Simulation summary

compound, space group, theory, Nb quadrupolar coupling magnitude [MHz], highest pure quadrupole resonance frequency of niobium [MHz], EFG Vzz (Pd) [×10²¹ V/m²], Pd quadrupolar asymmetry parameter ηQ, Pd quadrupolar coupling magnitude [MHz], highest pure quadrupole resonance frequency of palladium [MHz]
TaNbPd2, Pmmm, DFT (r2SCAN), 6.11, 0.977, -3.07, 0.02, 48.9, 14.7